First-principles data

| Crystal | Space group | Functional | Result |
|---|---|---|---|
| ZnPbS2O8 | #147 | MACE-MPA-0 (machine-learned potential) | conventional cell volume (Z = 1) 160.2 Å³ |
| Co5Zr | #216 | r2SCAN+rVV10 | conventional cell volume (Z = 4) 300.3 Å³ |
| RhPtMnHf | #216 | PET-OMat-S (machine-learned potential) | unit cell volume (16 atoms) 261.4 Å³ |
| SiSn | #164 | GFN1-xTB (tight binding) | unit cell volume 105.4 Å³; number of formula units Z 2 |
| Y8C3Te2 | #2 | r2SCAN | cell volume 334.8 Å³; number of formula units Z 1 |
| SnBaS3 | #194 | PET-OMat-S (machine-learned potential) | conventional cell volume 267.7 Å³; number of formula units Z 2 |
| PbLi2PAs | #99 | PET-MAD-S 1.6 (machine-learned potential) | unit-cell volume (5 atoms) 107.0 Å³; volume per atom 21.39 Å³ |
| Sr4As2O | #139 | r2SCAN | volume of the conventional unit cell 384.3 Å³; number of formula units Z 2 |
| ordered Cs2As0.5P2.5 | #8 | r2SCAN | unit cell volume (20 atoms) 742.2 Å³ |
| Sn4Si7Ge | #8 | PET-MAD-S 1.6 (machine-learned potential) | volume of the unit cell (Z = 2) 598.5 Å³ |
| MnGe2Se4 | #166 | r2SCAN | unit-cell volume (hexagonal axes) 472.3 Å³; number of atoms in the cell 21 |
| AlGa3As4 | #156 | PET-OMAD-S (machine-learned potential) | volume of the unit cell 182.2 Å³; number of formula units Z 1 |
| ULa2Tl3S6 | #12 | r2SCAN+rVV10 | volume of the unit cell (24 atoms) 679.0 Å³ |
| CuF6 | #148 | r2SCAN | volume of the unit cell (hexagonal axes) 257.5 Å³; number of formula units Z 3 |
| SrCl2 | #58 | PBEsol | conventional cell volume 195.4 Å³; number of formula units Z 2 |
| Ga2PdMgLa | #44 | r2SCAN | volume of the conventional unit cell 208.9 Å³; number of atoms in the cell 10 |